tetragonal LiMnZn6(112) [P4/mmm] by r²SCAN (remark: on (112), next to Li and Zn) -> energy of H2O's fragments side by side in r2SCAN -0.90 eV